r2SCAN predicts that SiO2/Si(001):Li_i, graded interface (0.42×10¹⁴ atoms/cm²) (remark: includes band bending; an idealized interface; this method failed its lab check) has an electron potential energy step due to the dopant, SiO2 side minus Si side of -0.83 eV. rVV10 gives AuAs (P4/nmm) a minimum optical phonon frequency ω_min at the Γ point (imaginary modes negative) of -102.3 1/cm. r²SCAN+U gives MgScMoO4 (Imma) (at 300 kelvin) a wavenumber below which vibrational modes carry 50% of the heat current of 72 1/cm and a wavenumber below which vibrational modes carry 90% of the heat current of 158 1/cm. DD-RSH-CAM predicts that the V_Sb defect in ZrRhSb (F-43m) has a (0/1+) thermodynamic transition level above the valence band edge of 0.60 eV, a donor ionization energy (0/1+) of 0.77 eV, an acceptor ionization energy (1-/0) of 0.76 eV, a (1-/0) thermodynamic transition level below the conduction band edge of 0.61 eV, a (2-/1-) thermodynamic transition level above the valence band edge of 0.91 eV and a (2-/1-) thermodynamic transition level below the conduction band edge of 0.47 eV. r2SCAN gives CaMgAg (C2/m) a minimum Mg–Ag interatomic distance of 2.81 Å and a minimum Ca–Ag interatomic distance of 3.17 Å. rev-vdW-DF2 predicts that rutile ZnF2 (P42/mnm) has a K0 of 105 GPa. In experiments on ZnF2 (P42/mnm), the bulk modulus is 105 GPa. r²SCAN+rVV10 with HSE06 band edges gives the V_Zn defect in BaCaZnP2 (Cmc21) (in the growth regime where the defect forms most readily) (remark: further charges may be stable) a defect formation energy E^f for a mid-gap Fermi level of 1.26 eV. r2SCAN predicts that CaPbTi2O6 (Pmc21) has a G-modulus of 62 GPa and a Young's modulus (Y) of 162 GPa. r2SCAN predicts that Ca3Ni7Pt2 (R-3m) has a Fermi-level density of states of 0.61 per eV per atom. r2SCAN gives Mg2RhZn6 (P42/mnm) an imaginary dielectric function ε2 (interband only) at 0.5 eV of 97, an imaginary dielectric function ε2 (interband only) at 0.75 eV of 52, an imaginary dielectric function ε2 (interband only) at 1 eV of 36, an imaginary dielectric function ε2 (interband only) at 1.25 eV of 32, an imaginary dielectric function ε2 (interband only) at 1.5 eV of 34 and an imaginary dielectric function ε2 (interband only) at 2 eV of 20. r2SCAN gives CsCl-type YAg a Tc (μ* = 0.10) of 0.16 K and a Tc (μ* = 0.16) of 0.00 K. HSE06 gives a substitutionally disordered alloy of BaxSr1−xCu2O2 (x = 0.125) (I41/amd) a calculated electronic band gap Eg with SOC included of 3.12 eV. AM05 predicts that HgAsP (P3m1) (remark: doubtful: it relaxed to a cell whose proportions differ from the given one's by over 8%) has an atomic volume of 25.4 Å^3/atom. PBEsol gives a (100) film of SrAg2GaS4 (about 10 Å thick (on the ordered crystal's own axes)) a lattice parameter a of 6.732 Å, a unit-cell parameter b of 7.395 Å, a ⟨dNN⟩ of 2.399 Å and a distance between the outermost atomic planes of 9.380 Å. SOGGA gives PbSnGePAs (P1) an electronic DOS in a window of about ±0.2 eV centered on the Fermi energy of 0.214 states/eV per atom. r2SCAN gives Y3ScO6 (Ia-3) a net magnetization of 0.00 μB/atom. r2SCAN gives VMoCo6 (P-6m2) a n(V 3d) per atom summed over filled states of 3.9, a normalized first moment of the occupied V 3d projected density of states about EF of -2.55 eV, a n(Mo 4d) per atom summed over filled states of 5.4, a normalized first moment of the occupied Mo 4d projected density of states about EF of -3.63 eV, a n(Co 3d) per atom summed over filled states of 7.9 and a normalized first moment of the occupied Co 3d projected density of states about EF of -2.25 eV. r²SCAN+rVV10 predicts that amorphous Ta0.71Nb0.21La0.08O2.42 (remark: a learned potential made the glass) has a mass density ρm of 6.847 g/cm3, a Young's modulus (Y) of 84.632 GPa, a mean number of nearest neighbours around a cation of 5.831, an average bond length of 2.023 Å and a ΔE_form of -3.051 eV/atom. HSE06+D3 gives TiAs2O6F2 (P-3m1) (remark: without LO-TO splitting) a highest optical phonon frequency at Γ of 1064 1/cm. r²SCAN+rVV10 gives CrPS4 (C2/m) an exfoliation energy of 16.8 meV Å⁻², an E_exfoliation of 55 meV atom⁻¹, a monolayer ionization potential of 6.15 eV and a depth of the monolayer conduction band minimum below the vacuum level of 4.74 eV. HSE06 gives K2NdErSe4 (P2/m) (remark: 4f levels left out) a calculated lowest direct bandgap of 2.63 eV. HSE06 gives K3MoF8 (C2/c) a calculated lowest direct bandgap of 3.95 eV. r²SCAN with spin–orbit coupling predicts that MnNi2CuN (P4/mmm) has a MAE/V of -1.24 MJ/m³ and a magnetocrystalline anisotropy energy of -0.41 meV per magnetic atom. r2SCAN gives ZnInGa5 (P4/mmm) a n(Ga 4s) per atom summed over filled states of 1.3, a normalized first moment of the occupied Ga 4s projected density of states about EF of -5.45 eV, a n(Ga 4p) per atom summed over filled states of 2.0 and a normalized first moment of the occupied Ga 4p projected density of states about EF of -3.92 eV.